Calculated properties

r²SCAN gives TaW4Mo4 [I4/mmm, tetragonal] a cell volume (Z = 2) of 287.6 Å³.
HSEsol predicts that Ti4Ag [I4/mmm, tetragonal] has a cell volume (10 atoms) of 167.4 Å³.
r²SCAN gives Ga3Ir(NO2)4(NO3)16 [P1, triclinic] a cell volume (80 atoms) of 1037 Å³ and a volume per atom of 12.96 Å³.
MACE-MPA-0 (machine-learned potential) gives Nb5SiC6 [P31m, trigonal] a cell volume (12 atoms) of 153.5 Å³.
SevenNet-0 (machine-learned potential) predicts that SnZnO2 [I4_1/amd, tetragonal] has a cell volume of 217.4 Å³ and a number of atoms in the cell of 16.
r²SCAN+rVV10 gives MgCd5ZnTe7 [R3m, rhombohedral] a cell volume (hexagonal axes, Z = 3) of 1406 Å³.
GGA-PBEsol gives FeB-type MnB [Pnma] a cell volume of 65.04 Å³ and a number of atoms in the cell of 8.
r²SCAN+U gives FeVOF6 [Ima2, orthorhombic] a cell volume (Z = 4) of 497.9 Å³.